Ba6AsP2N (space group P21/c); r2SCAN+rVV10; bulk modulus B: 33.2 GPa
Na3B7O12 (space group P-1); r2SCAN; bulk modulus B: 30.4 GPa